Simulation summary

Compound; Symmetry; System; Method; Result
Tc; Fm3̄m; -; PBE; "density of states within about 0.2 eV of the Fermi level 1.086 states/eV per atom; mean Fermi velocity 6.951 10⁵ m/s; Drude plasma energy (mean over directions) 10.65 eV; resistivity times mean free path, ρλ (mean over directions) 3.422 10⁻¹⁶ Ω m²"
rocksalt SbSc; -; at 3 GPa; BLYP; "density of states within about 0.2 eV of the Fermi level 0.170 states/eV per atom; mean Fermi velocity 6.197 10⁵ m/s"